Simulation summary

r²SCAN+rVV10 predicts that C14H12Co3N2O12 (P-1) (at 300 K) has a median speed (heat carriers along the best direction) of 2.6 km/s and a median lifetime (heat carriers along the best direction) of 8.0 ps.
r²SCAN+U and HSE06 predicts that O₄SiV₂ (Fd3̄m) has an electronic permittivity of 4.35, an ionic permittivity of 3.47, a refractive index of 2.09, a birefringence of 0.000, a reflectance below the gap of 0.124 and an electronic polarisability of 8.81 Å³ per formula unit.
HSE06 predicts that LaSc3(BO3)4 (C2/c) has a computed least direct gap of 6.53 eV and a computed band gap with spin-orbit coupling of 6.42 eV.
HSE06 gives C₁₂H₁₄CaN₈ (P2₁/c) a computed least direct gap of 5.27 eV and a computed band gap with spin-orbit coupling of 5.21 eV.
r²SCAN gives LuCuS2 (Pnma) an electron Frohlich coupling of 1.29, an electron polaron binding of 43 meV, an electron polaron mass of 0.87 m_e, a hole Frohlich coupling of 1.32, a hole polaron binding of 44 meV and a hole polaron mass of 1.0 m_e.
r²SCAN predicts that γ-O₂Te has a gap slope with pressure of 14.7 meV/GPa, a computed gap slope with log volume of -0.41 eV, a computed least direct gap slope with log volume of 0.83 eV and a hydrostatic bulk modulus of 27.6 GPa. Experimentally, O2Te (tetragonal, P41212) has a bulk modulus of 47.35 GPa (298 K, adiabatic, Hill average from single-crystal constants, ultrasonic pulse).
r²SCAN predicts that Ba₃Ni₄O₈Sr (Imm2) (-1% uniaxial strain along [001]) has a volume of 15.2 Å³/atom.
r²SCAN+rVV10 gives the Ba₄CaS₅ (101̄4) surface (R3̄m) (top layer half a plane of CaS, then Ba, from the bulk band edges) a surface ionization energy of 4.62 eV.
strained cells' levels (r²SCAN, without spin-orbit coupling) gives BiIn₃S₆ (P2₁/m) a holes' deformation potential of 0.9 eV.
LDA predicts that AlLiS₄Si (I4̄) has a reflectance at 58.4 nm by TDDFT of 8.5 %, a reflectance at 30.4 nm by TDDFT of 0.20 %, a depth of absorption at 58.4 nm by TDDFT of 22.6 nm and a depth of absorption at 30.4 nm by TDDFT of 380.7 nm.
HSE06 gives the gallium-nitrogen pair (Ga(Ge)–N(O)) in rutile GeO₂ (remark: Ga_Ge–N_O(+4) may not be converged; shallow levels aren't counted) a highest stable charge of 4 e.
r²SCAN predicts that BeSe₂Zn (Pmn2₁) (remark: without LO-TO splitting) has a highest zone-center phonon of 535 cm-1.
r²SCAN predicts that Ni₂SiZr (Cmcm) has a field gradient Vzz (Ni) of -1.85 ×10²¹ V/m², a field gradient's asymmetry (Ni) of 0.40, a quadrupole coupling size (Ni) of 7.26 MHz, a highest NQR line (Ni) of 3.72 MHz, a field gradient Vzz (Zr) of 4.51 ×10²¹ V/m² and a field gradient's asymmetry (Zr) of 0.15.
r²SCAN gives CsRb2Mg3H9 (R3m) a hole mass (harmonic mean over directions) of 1.084 m_e, a highest zone-centre vibration of the computed cell of 1298 cm⁻¹ and an energy of mixing from CsMgH3 and RbMgH3 in the R-3m structure of 2.205 meV/atom.
MS-PBEl gives platinum-site zinc (Zn(Pt)) in A15 Mo₃Pt (Pm3̄n) (1 in 8) a density of states within about 0.4 eV of the Fermi level of 0.929 states/eV per atom.
PBEsol predicts that a neutral N vacancy (site 3 of 3) in Ta3W2N5 (P-6m2) (40-atom cell) has a density of states within about 0.4 eV of the Fermi level of 0.381 states/eV per atom.